RhSbSe (space group P213) by GW (G₀W₀@r2SCAN) => Z(VBM) 0.77, quasiparticle weight at the conduction band minimum 0.75
orthorhombic SnCdCu2Te2Se2 (space group Fmm2) by GW (G₀W₀@HSE06) => Z(VBM) 0.73, quasiparticle weight at the conduction band minimum 0.76